{"formula": "Ba3NiNb2O9", "sg": "P-3m1", "xc": "r2SCAN+U", "isochoric heat capacity (50 K) [J/(mol K)]": 57, "isochoric heat capacity (100 K) [J/(mol K)]": 147, "isochoric heat capacity (200 K) [J/(mol K)]": 255, "isochoric heat capacity (298 K) [J/(mol K)]": 304, "isochoric heat capacity (600 K) [J/(mol K)]": 352, "isochoric heat capacity (1000 K) [J/(mol K)]": 366}